gallium-doped 4H-SiC with a doping concentration of 10^17.7 cm⁻³, annealed at 1250 °C after growth at 2200 °C, an anion share of 1 and a hydrogen pressure of 10^−3 bar; our DFT code (r2SCAN) (remark: hydrogen from H2 or its compound with the anion, whichever gives it the lower chemical potential); log10 of the holes per cm³ 17.07
10^19.3 cm⁻³ Be-doped GaP from growth at 1000 °C and anion share 0.5; VASP (PBEsol with hybrid band edges); log10 of the holes per cm³ 19.23; acceptor level 0.0392 eV; log10 of the solubility per cm³ 19.92; supersaturation -0.150 eV
10^17.9 cm⁻³ Zn-doped AlSb from growth at 520 °C and anion share 0.5; VASP (PBEsol); log10 of the holes per cm³ 17.81; log10 of the compensating charge per cm³ 12.4; supersaturation -0.687 eV
SnS, doped with 10^19.7 cm⁻³ Na, grown at 300 °C with anion share 1; our DFT code (r2SCAN); log10 of the holes per cm³ 19.74; acceptor level 0.00141 eV; supersaturation -0.114 eV
10^20.4 cm⁻³ Na-doped SnSe from growth at 500 °C and anion share 1; VASP (PBEsol with hybrid band edges); log10 of the holes per cm³ 20.40; acceptor level 0.00163 eV; log10 of the compensating charge per cm³ 17.8; supersaturation 0.149 eV
Mg-doped (10^18.3 cm⁻³) GaAs alloyed with 40% AlAs and grown at 550 °C with an anion share of 0.42; VASP (PBEsol with hybrid band edges); log10 of the holes per cm³ 17.52; acceptor level 0.0353 eV; log10 of the compensating charge per cm³ 17.77; supersaturation 0.224 eV
WS2, doped with 10^20.65 cm⁻³ Nb, grown at 1100 °C with anion share 0.8; VASP (PBEsol with hybrid band edges); log10 of the holes per cm³ 20.65; acceptor level 0.186 eV; log10 of the solubility per cm³ 20.50; supersaturation 0.103 eV
GaAs doped to 10^17 cm⁻³ with zinc, grown at 1000 °C in 10^−4 bar of hydrogen with the anion chemical potential a fraction 0.37 of the way from the anion-poor to the anion-rich limit, and subsequently annealed at 600 °C; our DFT code (r2SCAN); log10 of the holes per cm³ 17.02; log10 of the compensating charge per cm³ 12.37; log10 of the solubility per cm³ 20.68; supersaturation -1.60 eV